At the PBEsol+DMFT level, AlCo3Sc2 in P63/mmc shows a Sommerfeld coefficient γ of 17.274 mJ/(mol K²).
At the PBEsol+DMFT level, B2 CoGa (uniaxial [001] strain of +2.4%) shows a Sommerfeld coefficient γ of 4.830 mJ/(mol K²).
At the PBEsol+DMFT level, W3Mo4 in Fmm2 (+1.6% uniaxial strain along [001]) shows a Sommerfeld coefficient γ of 9.807 mJ/(mol K²).
According to PBEsol+DMFT, Cu4NiPt5 in P4/mmm has a Sommerfeld coefficient γ of 43.51 mJ/(mol K²).